Calculated properties

Calculations on the (1 1 0) face of Sr₂PdAg (P4/mmm, no. 123) (5.3 Å film) with DFT-PBEsol (remark: doubtful) yield an electronic density of states near the Fermi level (within about 0.2 eV) of 0.460 states/eV per atom.
With r2SCAN+SOC, we obtain for Cu₂SnTe₃ (Imm2, no. 44) (+3% biaxial strain in the (010) plane, other dimensions held) an electronic density of states near the Fermi level (within about 0.2 eV) of 0.124 states/eV per atom, a strain energy per atom of 17.72 meV atom⁻¹ and a mean in-plane stress σ_∥ (positive = tensile) of 3.067 GPa.
Calculations on CoCuAl₂ (I4/mmm, no. 139) (-1% uniaxial strain along [110]) with DFT-r2SCAN yield an electronic density of states near the Fermi level (within about 0.2 eV) of 0.465 states/eV per atom, a strain energy per atom of 0.589 meV atom⁻¹ and a uniaxial stress (+ tensile, − compressive) of -1.396 GPa.
Calculations on VCrPt₄ (Pmmm, no. 47) (-3% uniaxial strain along [010]) with PBEsol+SOC yield an electronic density of states near the Fermi level (within about 0.2 eV) of 0.892 states/eV per atom, a highest spin moment of any atom of 1.790 μ_B and a highest atom-resolved orbital moment m_L in absolute value of 0.073 μ_B.
Calculations on the (0001) face of ZrZn₃ (P6₃/mmc, no. 194) (10.8 Å film) with HISS yield an electronic density of states near the Fermi level (within about 0.2 eV) of 0.405 states/eV per atom.
With DFT-PBEsol, we obtain for CaFe₂BiO₆ (R3, no. 146) (spins alternating (0001) planes) an electronic density of states near the Fermi level (within about 0.2 eV) of 0.396 states/eV per atom, a spin polarization P close to the Fermi level of -51.03 %, a highest spin moment of any atom of 3.376 μ_B and a total energy with respect to the ferromagnetically initialised solution of 130.2 meV per Fe atom.
With DFT (LDA), we obtain for Cu₇Al (I4/mmm, no. 139) an electronic density of states near the Fermi level (within about 0.2 eV) of 0.273 states/eV per atom.
Calculations on the (10-10) surface of Ti2CuAl3 (P63/mmc) (8.9 Å film) with DFT-r2SCAN yield an electronic density of states near the Fermi level (within about 0.2 eV) of 0.622 states/eV per atom, a spin polarization P close to the Fermi level of -14.72 % and a highest spin moment of any atom of 0.892 μ_B.
With DFT-HSE06, we obtain for the (101̄1) face of V₇Co₆ (R3̄m, no. 166) (4.0 Å film) an electronic density of states near the Fermi level (within about 0.2 eV) of 0.562 states/eV per atom.
With N12, we obtain for Ni3Sn-type Ni₃In an electronic density of states near the Fermi level (within about 0.2 eV) of 1.240 states/eV per atom, a spin polarization P close to the Fermi level of -25.02 % and a highest spin moment of any atom of 0.112 μ_B.
Calculations on Sc₂O₂Te (P3̄m1, no. 164) with DFT-r2SCAN yield an electronic density of states near the Fermi level (within about 0.2 eV) of 0.058 states/eV per atom.
With WC, we obtain for ZrPd2Cd (Fm-3m) an electronic density of states near the Fermi level (within about 0.2 eV) of 0.666 states/eV per atom and an average band velocity magnitude at E_F of 4.939 10⁵ m/s.